Calculations on tetragonal TlCu2S2 (I4/mmm, No. 139) with DFT-r2SCAN yield a S-site Vzz of -3.12 ×10²¹ V/m², an electric field gradient asymmetry η at the sulfur nucleus of 0.00, a magnitude of CQ(S) of 5.23 MHz and a highest NQR transition frequency for S of 2.62 MHz.
With DFT-r2SCAN, we obtain for BaSr2In2 (P4/mbm) a Ba-site Vzz of 10.1 ×10²¹ V/m², an electric field gradient asymmetry η at the barium nucleus of 0.00, a magnitude of CQ(Ba) of 57.7 MHz, a highest NQR transition frequency for Ba of 28.8 MHz, a Sr-site Vzz of 5.21 ×10²¹ V/m² and an electric field gradient asymmetry η at the strontium nucleus of 0.25.